{"compound": "paramontroseite VO₂", "space_group": "Pnma", "method": "LDA+U", "total magnetic moment per formula unit [μB]": 1.00}
{"compound": "Ba₃Hf₅O₁₃", "space_group": "Pmma", "method": "r²SCAN", "total spin moment [μB per formula unit]": 0.00}
{"compound": "Ba₂PI", "space_group": "R-3m", "method": "HSE06", "total spin moment per formula unit [μB]": 0.00}
{"compound": "LiMoO3", "space_group": "P-1", "method": "r2SCAN+rVV10", "total spin moment per formula unit [μB]": 0.00}
{"compound": "CsYCo₂Br₈", "space_group": "C2/m", "method": "r2SCAN+U+rVV10", "net moment per formula unit [μB]": 0.00}
{"compound": "MoFe", "space_group": "P4/mmm", "method": "PBEsol", "remark": "another spin order may be lower", "net magnetic moment per f.u. [μ_B]": 1.91}
{"compound": "EuS", "space_group": "Fm-3m", "method": "PBEsol", "total spin moment [μB/formula unit]": 6.90}
{"compound": "Heusler Ru₂MnSi", "method": "vdW-DF3-opt2", "remark": "in its own antiferromagnetic order", "magnetic moment [μB/formula unit]": 0.00}
{"compound": "zinc-blende CuCl", "space_group": "F-43m", "method": "HSE06", "total spin moment [μB per formula unit]": 0.00}
{"compound": "Ag₃NpO₄", "space_group": "Fmmm", "method": "sX-LDA", "remark": "another spin order may be lower", "total spin moment [μB/formula unit]": 2.0}
{"compound": "FeMoCo₁₆", "space_group": "C2/m", "method": "r²SCAN", "remark": "another spin order may be lower", "total spin moment [μB per formula unit]": 30.36}
{"compound": "Ag₁₁V₄O₁₆", "space_group": "P-1", "method": "r²SCAN", "magnetic moment per formula unit [μB]": 0.00}
{"compound": "PtI₂", "space_group": "I4/mmm", "method": "r²SCAN", "total spin moment [μB per formula unit]": 0.00}
{"compound": "AuBe5-type ZrNi₅", "method": "r2SCAN+rVV10", "magnetic moment [μB/formula unit]": 1.54}
{"compound": "LaZrSb", "space_group": "P4/nmm", "method": "r2SCAN+rVV10", "total magnetic moment [μB per formula unit]": 0.65}
{"compound": "Mn₃Ru₂CoAs₃", "space_group": "Amm2", "method": "r2SCAN+rVV10", "net magnetic moment per f.u. [μ_B]": 11.49}